Simulation summary

According to r²SCAN, monoclinic Co1 Nb6 Ru5 (space group C2/m) has a number of electrons in occupied 4d states per Nb atom of 4.1, a centroid of the occupied Nb 4d PDOS (EF = 0) of -2.98 eV, a number of electrons in occupied 3d states per Co atom of 7.7, a centroid of the occupied Co 3d PDOS (EF = 0) of -2.74 eV, a number of electrons in occupied 4d states per Ru atom of 7.3 and a centroid of the occupied Ru 4d PDOS (EF = 0) of -3.12 eV.

According to r²SCAN, monoclinic La3 Rh2 Zn4 (space group C2/m) has a number of electrons in occupied 5d states per La atom of 2.5, a centroid of the occupied La 5d PDOS (EF = 0) of -2.19 eV, a number of electrons in occupied 4f states per La atom of 0.2, a centroid of the occupied La 4f PDOS (EF = 0) of -1.66 eV, a number of electrons in occupied 4d states per Rh atom of 8.5 and a centroid of the occupied Rh 4d PDOS (EF = 0) of -2.26 eV.